Calculations on Cu2InTe3 (space group Imm2, #44) with r2SCAN+rVV10 yield a worst-axis ρ0λ of 32.2 ×10⁻¹⁶ Ω m².
With r2SCAN meta-GGA, we obtain for ScZnGaAl (space group Pmmm, #47) a worst-axis ρ0λ of 14.4 ×10⁻¹⁶ Ω m².
Calculations on La2PdPt (space group R-3m, #166) with r2SCAN meta-GGA yield a worst-axis ρ0λ of 15.5 ×10⁻¹⁶ Ω m².
Calculations on AgGa6Al5 (space group C2/m, #12) with r2SCAN meta-GGA yield a worst-axis ρ0λ of 12.9 ×10⁻¹⁶ Ω m².
With r2SCAN meta-GGA, we obtain for FeNp2N3 (space group Immm, #71) a worst-axis ρ0λ of 28.9 ×10⁻¹⁶ Ω m² and a transport spin polarization of -25 %.
Calculations on Ca5Pd6In (space group Immm, #71) with r2SCAN meta-GGA yield a worst-axis ρ0λ of 21.2 ×10⁻¹⁶ Ω m².
Calculations on Ba4AgTlI2 (space group P2/m, #10) with r2SCAN+rVV10 yield a worst-axis ρ0λ of 117 ×10⁻¹⁶ Ω m² and a transport spin polarization of 11 %.
Calculations on ScNi6Cu6 (space group Immm, #71) with r2SCAN meta-GGA yield a worst-axis ρ0λ of 16.1 ×10⁻¹⁶ Ω m².
With r2SCAN meta-GGA, we obtain for Ti2Mo4Ga3C3 (space group C2/c, #15) a worst-axis ρ0λ of 32.8 ×10⁻¹⁶ Ω m².
With r2SCAN+rVV10, we obtain for La4GaNTe (space group Cmcm) a worst-axis ρ0λ of 49.5 ×10⁻¹⁶ Ω m² and a transport spin polarization of -10 %.
With r2SCAN meta-GGA, we obtain for ScIr2Ga2 (space group P4/mbm, #127) a worst-axis ρ0λ of 14.3 ×10⁻¹⁶ Ω m² and a transport spin polarization of 2 %.
Calculations on Fe2CoIr3 (space group Cmmm, #65) with r2SCAN meta-GGA yield a worst-axis ρ0λ of 45.0 ×10⁻¹⁶ Ω m².
With r2SCAN meta-GGA, we obtain for ScPt5 (space group Cmmm) a worst-axis ρ0λ of 12.8 ×10⁻¹⁶ Ω m².
Calculations on Ce2ReC2 (space group Pnma, #62) with r2SCAN meta-GGA yield a worst-axis ρ0λ of 76.0 ×10⁻¹⁶ Ω m².
With r2SCAN meta-GGA, we obtain for Ir2InB2 (space group I4/mmm) a worst-axis ρ0λ of 26.5 ×10⁻¹⁶ Ω m².
With r2SCAN meta-GGA, we obtain for La2Mg4RuIr (space group Amm2, #38) a worst-axis ρ0λ of 32.1 ×10⁻¹⁶ Ω m².
Calculations on V2CrIr2CuAl2 (space group P-4m2, #115) with r2SCAN meta-GGA yield a worst-axis ρ0λ of 181 ×10⁻¹⁶ Ω m².
Calculations on Ta6RhPt5 (space group Immm, #71) with r2SCAN meta-GGA yield a worst-axis ρ0λ of 9.83 ×10⁻¹⁶ Ω m².
With r2SCAN meta-GGA, we obtain for Ta4GaSi (space group P4/mcc, #124) a worst-axis ρ0λ of 25.3 ×10⁻¹⁶ Ω m².
With r2SCAN meta-GGA, we obtain for La3RuSn2 (space group Pnma, #62) a worst-axis ρ0λ of 88.8 ×10⁻¹⁶ Ω m².
With r2SCAN meta-GGA, we obtain for Ti5Ir4Cu (space group P4/mmm, #123) a worst-axis ρ0λ of 35.9 ×10⁻¹⁶ Ω m².
Calculations on YAu3Zn9 (space group C2/m, #12) with r2SCAN meta-GGA yield a worst-axis ρ0λ of 16.5 ×10⁻¹⁶ Ω m².
Calculations on BaCa2MgIn4 (space group R-3m, #166) with r2SCAN meta-GGA yield a worst-axis ρ0λ of 59.5 ×10⁻¹⁶ Ω m².
With r2SCAN meta-GGA, we obtain for CaTiIr2Ge (space group I-4m2, #119) a worst-axis ρ0λ of 15.6 ×10⁻¹⁶ Ω m².